Q: What does derived from perturbation theory for the dielectric response (r2SCAN) give for triclinic BiPSeS<sub>3</sub> (P-1)?
A: The in-plane birefringence Δn is 0.325.

Task: estimate the derived from perturbation theory for the dielectric response (r2SCAN) result for monoclinic ZnGaTeCl<sub>3</sub> (C2/m).
Answer: in-plane birefringence Δn 0.195

Q: What does derived from perturbation theory for the dielectric response (r2SCAN) give for monoclinic PtSeO<sub>3</sub> (C2/m)?
A: The in-plane birefringence Δn is 0.172.